{"compound": "Ba₂Zn₃Sb₂O₂", "space_group": "I4/mmm", "method": "r2SCAN", "calculated E_g^SOC [eV]": 0.00}
{"compound": "Cu₃TaS₃Te", "space_group": "R3m", "method": "r2SCAN", "hole effective mass m_h* harmonically averaged over directions [mₑ]": 0.628}
{"compound": "Cs₂In₃Cl₅", "space_group": "C2/m", "method": "HSE06", "calculated energy band gap [eV]": 1.99}
{"compound": "C₁₁H₁₂Cl₂N₂OS₂", "space_group": "P1̄", "method": "r2SCAN+rVV10", "convex hull distance ΔE_hull [meV/atom]": 317, "cohesive energy [eV per atom]": 4.56, "crystal density [g/cm³]": 1.60}
{"compound": "Sc₈CSe₃S₄", "space_group": "R3̄m", "method": "r2SCAN", "Sc 3d PDOS per atom integrated over occupied states": 1.9, "normalized first moment of the occupied Sc 3d projected density of states about E_F [eV]": -3.48, "C 2p PDOS per atom integrated over occupied states": 3.5, "normalized first moment of the occupied C 2p projected density of states about E_F [eV]": -2.92, "Se 4p PDOS per atom integrated over occupied states": 4.7, "normalized first moment of the occupied Se 4p projected density of states about E_F [eV]": -5.04}
{"compound": "LiBiB₂O₅", "space_group": "C2/c", "method": "r2SCAN", "electron effective mass m_n* (density of states) [mₑ]": 1.8, "300 K effective density of conduction-band states N_C [cm⁻³]": 6.1e+19, "energy distance from the lowest conduction band to the next [eV]": 1.12, "valence-band hole effective mass [mₑ]": 3.4, "hole density-of-states effective mass [mₑ]": 5.4, "effective density of states for holes at room temperature [cm⁻³]": 3.1e+20}
{"compound": "K₃Pb₂TaS₆", "space_group": "C2/m", "method": "r2SCAN+rVV10 shifted to the HSE06 gap", "refractive index extrapolated to infinite wavelength": 2.84, "optical dielectric constant": 8.09, "refractive index at 589 nm": 3.77, "static electronic birefringence": 0.670, "double refraction for 589 nm light": 1.856, "photon energy at which the direct absorption coefficient reaches 1 μm⁻¹ [eV]": 1.83}
{"compound": "ZnWO4", "space_group": "P2/c", "system": "(110) surface, ending in O over O, from the bulk band edges", "method": "HSE06", "surface ionisation energy [eV]": 9.60}